NiN (F-43m), on the lattice of MnN; PBEsol+DMFT; electronic heat capacity coefficient γ 4.980 mJ/(mol K²)
NbTaAs2 (No. 44); DFT-r2SCAN; lowest optical phonon at the zone centre (negative if imaginary) 132.8 cm⁻¹; mean linear thermal expansion coefficient at 300 K 6.206 10⁻⁶/K; mean Grüneisen parameter at 300 K 1.514; heat capacity at constant pressure at 300 K 92.92 J/(mol K); entropy at 298.15 K 115.68 J/(mol K)
Bi2RbBr7 (No. 2); r2SCAN+rVV10; vibrational entropy (50 K) 139 J/(mol K); vibrational entropy (100 K) 271 J/(mol K); vibrational entropy (200 K) 430 J/(mol K); vibrational entropy (298 K) 527 J/(mol K); vibrational entropy (600 K) 700 J/(mol K); vibrational entropy (1000 K) 827 J/(mol K)
BaNiGa2 (Cmcm); DFT-r2SCAN; energy above hull 16 meV/atom; cohesive energy 3.56 eV/atom; states at Fermi level 0.56 per eV per atom; unenhanced Sommerfeld coefficient 5.28 mJ/(mol K²); density 6.35 g/cm³
Cu4Nb3 (No. 139); PBEsol+DMFT; electronic heat capacity coefficient γ 10.381 mJ/(mol K²)
A15 AuV3, +2% [110] uniaxial strain; PBEsol+DMFT; electronic heat capacity coefficient γ 38.176 mJ/(mol K²)
Ti8C3N2 (C2/m); DFT-r2SCAN; energy above hull 17 meV/atom; cohesive energy 6.55 eV/atom; states at Fermi level 0.44 per eV per atom; unenhanced Sommerfeld coefficient 13.5 mJ/(mol K²); density 4.74 g/cm³
HfNb3P2 (I4mm); PBEsol+DMFT; electronic heat capacity coefficient γ 9.372 mJ/(mol K²)
Ca3Cu4Ga2 (C2/m); DFT-r2SCAN; energy above hull 0.0 meV/atom; cohesive energy 3.36 eV/atom; states at Fermi level 0.42 per eV per atom; unenhanced Sommerfeld coefficient 9.00 mJ/(mol K²); density 4.80 g/cm³
ZrAsSe (No. 129); DFT-r2SCAN; energy above hull 89 meV/atom; cohesive energy 4.89 eV/atom; states at Fermi level 0.36 per eV per atom; unenhanced Sommerfeld coefficient 2.52 mJ/(mol K²); density 6.83 g/cm³
Rh6MgSb4 (No. 187); DFT-r2SCAN; energy above hull 69 meV/atom; cohesive energy 4.50 eV/atom; states at Fermi level 0.48 per eV per atom; unenhanced Sommerfeld coefficient 12.5 mJ/(mol K²); density 9.60 g/cm³; formation energy with spin-orbit coupling -0.445 eV/atom
Ga5Ni (No. 140); DFT-r2SCAN; energy above hull 35 meV/atom; cohesive energy 3.29 eV/atom; states at Fermi level 0.21 per eV per atom; unenhanced Sommerfeld coefficient 2.94 mJ/(mol K²); density 7.15 g/cm³
Sn2Pd2Ca (No. 12); DFT-r2SCAN; energy above hull 17 meV/atom; cohesive energy 4.05 eV/atom; states at Fermi level 0.32 per eV per atom; unenhanced Sommerfeld coefficient 3.75 mJ/(mol K²); density 7.12 g/cm³; formation energy with spin-orbit coupling -0.686 eV/atom
RhO2 (Pa-3), (111) surface, 8.3 Å film; PBEsol+DMFT; electronic heat capacity coefficient γ 9.771 mJ/(mol K²)
AlPt2Y2 (No. 71); DFT-r2SCAN; energy above hull 62 meV/atom; cohesive energy 5.86 eV/atom; states at Fermi level 0.59 per eV per atom; unenhanced Sommerfeld coefficient 6.90 mJ/(mol K²); density 9.51 g/cm³; formation energy with spin-orbit coupling -1.211 eV/atom
Cu2GaTeSe2 (Cc); DFT-r2SCAN; energy above hull 26 meV/atom; cohesive energy 3.38 eV/atom; states at Fermi level 0.45 per eV per atom; unenhanced Sommerfeld coefficient 6.36 mJ/(mol K²); density 5.83 g/cm³; formation energy with spin-orbit coupling -0.385 eV/atom
RuBiO4 (No. 15); DFT-r2SCAN; isochoric heat capacity (50 K) 21.6 J/(mol K); isochoric heat capacity (100 K) 51.0 J/(mol K); isochoric heat capacity (200 K) 94.2 J/(mol K); isochoric heat capacity (298 K) 117.0 J/(mol K); isochoric heat capacity (600 K) 139.8 J/(mol K); isochoric heat capacity (1000 K) 145.8 J/(mol K)
CoHf2N (No. 63); PBEsol+DMFT; electronic heat capacity coefficient γ 7.940 mJ/(mol K²)
Au7Cu5 (No. 12); DFT-r2SCAN; energy above hull 32 meV/atom; cohesive energy 3.64 eV/atom; states at Fermi level 0.27 per eV per atom; unenhanced Sommerfeld coefficient 7.6 mJ/(mol K²); density 15.52 g/cm³; formation energy with spin-orbit coupling -0.027 eV/atom
Cr3Na2Te2Se4 (No. 12); DFT-r2SCAN; energy above hull 42 meV/atom; cohesive energy 3.35 eV/atom; states at Fermi level 0.25 per eV per atom; unenhanced Sommerfeld coefficient 6.5 mJ/(mol K²); density 4.94 g/cm³; formation energy with spin-orbit coupling -0.867 eV/atom
Pd2RhFe3 (No. 65); DFT-r2SCAN; energy above hull 59 meV/atom; cohesive energy 4.73 eV/atom; states at Fermi level 0.77 per eV per atom; unenhanced Sommerfeld coefficient 10.86 mJ/(mol K²); density 9.81 g/cm³
Rh2Cr(0001) (No. 194), 6.4 Å thick film; PBEsol+DMFT; electronic heat capacity coefficient γ 6.204 mJ/(mol K²)
PtPd2Au (P4/mmm), on the lattice of PtPd2Cu; PBEsol+DMFT; electronic heat capacity coefficient γ 11.428 mJ/(mol K²)
Ir2VTi3 (No. 164); DFT-r2SCAN; energy above hull 0.0 meV/atom; cohesive energy 6.30 eV/atom; states at Fermi level 0.61 per eV per atom; unenhanced Sommerfeld coefficient 8.64 mJ/(mol K²); density 10.87 g/cm³; formation energy with spin-orbit coupling -0.800 eV/atom